| formula | space group | functional | remark | result |
|---|---|---|---|---|
| CaAl$_{4}$ | I4/mmm | PBE | - | magnetic moment 0.00 μB per formula unit |
| HgZn$_{2}$S$_{3}$ | Imm2 | r2SCAN+rVV10 | - | magnetic moment 0.00 μB per formula unit |
| ZnAuF3 | Pmn21 | r2SCAN | - | magnetic moment per formula unit 0.00 μB |
| MgZn2-type Cu$_{2}$Cd | - | r2SCAN | - | magnetic moment per formula unit 0.00 μB |
| CaTiGeO$_{5}$ | C2/c | r2SCAN | - | total magnetic moment 0.00 μB per formula unit |
| Ag$_{2}$CuF$_{4}$ | Cmce | PBEsol+SOC | other calculations of this phase find no net moment | magnetic moment 1.00 μB/formula unit |
| Mn$_{2}$FeSi | P4/mmm | rMS-RPBEl | another spin order may be lower | net moment 5.97 μB/formula unit |
| Cu2CdSiS4 | Pc | HSE06 | - | total spin moment 0.00 μB/formula unit |
| NiPt | R-3m | LDA | - | total spin moment 0.84 μB per formula unit |
| Y$_{3}$HfZn$_{10}$ | Immm | r2SCAN | - | net moment 0.00 μB/formula unit |
| PtZn$_{2}$ | P4/mmm | r2SCAN | - | magnetic moment per formula unit 0.00 μB |
| BaYZn$_{2}$Ge$_{2}$ | P6$_{3}$/mmc | r2SCAN | - | total magnetic moment 0.65 μB/formula unit |
| Pb$_{4}$SbF$_{11}$ | I4 | r2SCAN | - | total spin moment 0.00 μB/formula unit |
| Zr$_{5}$Mo$_{2}$Ge$_{2}$C$_{6}$ | P6$_{3}$/mmc | LDA | - | net magnetisation per formula unit 0.00 Bohr magnetons |
| LiSrAlF6 | P-31c | r2SCAN+rVV10 | - | net moment 0.00 μB/formula unit |
| Sn$_{5}$Te$_{6}$ | R$\bar{3}$m | r2SCAN+rVV10 | - | net magnetisation per formula unit 0.00 Bohr magnetons |
| Ni6ZnAl | P-6m2 | r2SCAN | - | magnetic moment per formula unit 2.41 μB |
| GdAsO | Amm2 | r2SCAN | the magnetic order is undecided | net magnetisation per formula unit 0.00 Bohr magnetons |
| AuO | P4$_{2}$/mmc | r2SCAN | - | net magnetic moment 0.00 μB/formula unit |
| La2MnAlO6 | P4/mmm | LDA | other calculations of this phase find no net moment | magnetic moment per formula unit 3.99 μB |
| BeTiN$_{2}$ | Pna2$_{1}$ | PBE | - | magnetic moment 0.00 μB/formula unit |
| ZnMn$_{2}$O$_{3}$ | Imm2 | r2SCAN+U | - | magnetic moment 0.00 μB per formula unit |
| tantalum(IV) selenide | R$\bar{3}$m | rev-vdW-DF2 | - | magnetic moment 0.00 μB per formula unit |
| Sc$_{5}$B$_{10}$C$_{4}$ | P2/m | r2SCAN | - | magnetic moment 0.00 μB/formula unit |